Simulation summary

Q: What does DFT (PBE) give for TaNb3O8 in Cmmm, #65?
A: The volume of the conventional unit cell is 287.6 Å³, the number of formula units Z is 2 and the volume per atom is 11.98 Å³.

Task: estimate the PET-OMAD-S (machine-learned potential) result for hcp indium.
Answer: volume of the conventional unit cell 51.38 Å³ and number of atoms in the cell 2

Q: What does r2SCAN+rVV10 give for BP in P63/mmc?
A: The volume of the conventional unit cell (Z = 2) is 65.13 Å³.

Task: estimate the RPBE result for Co3Sn2S2 in R-3m.
Answer: volume of the conventional unit cell (hexagonal axes, Z = 3) 341.0 Å³